formula, space group, theory, result
aluminum, #225, r2SCAN meta-GGA, unit-cell volume (4 atoms) 63.47 Å³; volume per atom 15.87 Å³
sodium vanadium fluoride Na2VF6, #164, DFT (PBE), unit-cell volume (9 atoms) 115.5 Å³
BKO3Sr, #194, r2SCAN meta-GGA, unit-cell volume 183.4 Å³; number of formula units Z 2
Y2Sc4P2As3Sb, Cm, HSE06 hybrid DFT, unit-cell volume 529.1 Å³; number of atoms in the cell 24; volume per atom 22.05 Å³
YGa2AlN4, Pm, DFT (PBEsol), unit-cell volume (Z = 1) 100.7 Å³
Zr-Ti-Ga compound ZrTiGa2, #123, r2SCAN meta-GGA, unit-cell volume 68.84 Å³; number of formula units Z 1; volume per atom 17.21 Å³
TiZrMoIr, F-43m, PET-OMat-S (machine-learned potential), unit-cell volume (16 atoms) 266.4 Å³; volume per atom 16.65 Å³
zirconium gallium nitride Zr4GaN2, #194, r2SCAN meta-GGA, unit-cell volume 227.8 Å³; number of atoms in the cell 14